Computed values

Crystal	Symmetry	Method	Result
Mg2Cu2Ga3	C2/m	r2SCAN	unit cell volume 224.5 Å³; number of atoms in the cell 14
gamma-GeTe	Pnma	r²SCAN+rVV10	unit cell volume (8 atoms) 215.0 Å³; volume per atom 26.88 Å³
Sr2GePtO6	Fm-3m	PBEsol	unit cell volume 470.4 Å³; number of atoms in the cell 40; volume per atom 11.76 Å³
YAlN2	P3m1, trigonal	PBEsol	unit-cell volume (Z = 3) 168.3 Å³; volume per atom 14.03 Å³
Mn2Co4InSb	P4/mmm, tetragonal	PBE	volume of the unit cell 107.4 Å³; number of atoms in the cell 8
Pd3In	P63/mmc, hexagonal	r²SCAN+rVV10	unit cell volume 126.2 Å³; number of atoms in the cell 8
ZrPt3Ge2Si2	Pm, monoclinic	r2SCAN	unit-cell volume (8 atoms) 134.7 Å³
Cu2ZnSnS2Se2	Fmm2, orthorhombic	HSE06	unit cell volume 696.5 Å³; number of formula units Z 4
LiInO2	I41/amd	PBEsol	conventional cell volume (Z = 4) 174.4 Å³
CsTlIn2I4	P2/m, monoclinic	r2SCAN	unit cell volume 375.1 Å³; number of atoms in the cell 8; volume per atom 46.89 Å³
Ca6ThTe8	Fm-3m, cubic	r²SCAN+rVV10	volume of the unit cell (60 atoms) 2043 Å³
Ni3Sn	P63/mmc	PBEsol	unit cell volume 99.36 Å³; number of formula units Z 2; volume per atom 12.42 Å³
SrKTlO2	C2/m, monoclinic	r²SCAN+D3(BJ)	unit cell volume (20 atoms) 411.0 Å³; volume per atom 20.55 Å³
InAlN2	P3m1, trigonal	PET-MAD-S 1.6 (machine-learned potential)	cell volume V 51.51 Å³; number of formula units Z 1
Nb5V	C2/m	SOGGA	volume of the conventional unit cell (Z = 2) 200.0 Å³
P4SeS	P-1, triclinic	rVV10	conventional cell volume 259.9 Å³; number of formula units Z 2; volume per atom 21.66 Å³
LaGa2	P6/mmm	PBE	unit cell volume (3 atoms) 72.48 Å³
Mg2PbZnSe4	I-42m, tetragonal	HSE06	volume of the unit cell (Z = 2) 453.9 Å³
Ca3SiO	Pnma	vdW-DF2	volume of the unit cell 436.2 Å³; number of formula units Z 4; volume per atom 21.81 Å³
SiSb	Fm-3m, cubic	PET-OMat-S (machine-learned potential)	unit cell volume (Z = 4) 179.1 Å³
Ti2InN	R-3m	HSE06	cell volume V (hexagonal axes) 169.6 Å³; number of formula units Z 3
ZrV2Pd8	C2/m, monoclinic	r2SCAN	unit cell volume (22 atoms) 334.8 Å³; volume per atom 15.22 Å³
Mg2TaN3	C2/m, monoclinic	r2SCAN	volume of the unit cell 249.4 Å³; number of formula units Z 4
Tl4Mn3Cl10	I4/mmm, tetragonal	r²SCAN+U+rVV10	unit cell volume 883.3 Å³; number of atoms in the cell 34
SrCa2LaNi	P4/mmm, tetragonal	r²SCAN+SOC	volume of the conventional unit cell 182.2 Å³; number of atoms in the cell 5
Au2SnTe3	P-3m1, trigonal	r²SCAN+rVV10	unit cell volume 309.4 Å³; number of formula units Z 2
W6MoSn	Pm-3, cubic	optB88-vdW	conventional cell volume 133.0 Å³; number of formula units Z 1
MnVF5	C2/c, monoclinic	r2SCAN	unit cell volume (Z = 4) 368.2 Å³
V2MnSn5Si	C2, monoclinic	PBEsol	volume of the conventional unit cell (18 atoms) 325.0 Å³; volume per atom 18.06 Å³
In4Al2N5As	P3m1, trigonal	r²SCAN+rVV10	volume of the unit cell 185.6 Å³; number of atoms in the cell 12
Na2PtS3	C2/m, monoclinic	HSEsol	volume of the unit cell 448.6 Å³; number of atoms in the cell 24
Fr2CoMnS4	Fddd, orthorhombic	r²SCAN+rVV10	conventional cell volume (Z = 8) 1883 Å³